Calculated properties

Within r2SCAN+rVV10, GaYBa2Te5 (space group Cmc2_1) is found to have a principal component of the electric field gradient at the yttrium site of 1.19 ×10²¹ V/m², an EFG asymmetry (Y) of 0.88, a principal component of the electric field gradient at the gallium site of -4.00 ×10²¹ V/m², an EFG asymmetry (Ga) of 0.39, a Ga quadrupolar coupling constant CQ (absolute value) of 16.5 MHz and a highest Ga NQR frequency of 8.47 MHz.
YGe2 (space group P6/mmm) was studied in r2SCAN-L, where its electronic density of states near the Fermi level (within about 0.2 eV) equals 0.481 states/eV per atom and its Fermi-surface average of vF equals 6.690 10⁵ m/s.